Computed values

[r2SCAN+rVV10] Bi2SbAsO8 (space group P21): bulk elastic modulus = 125 GPa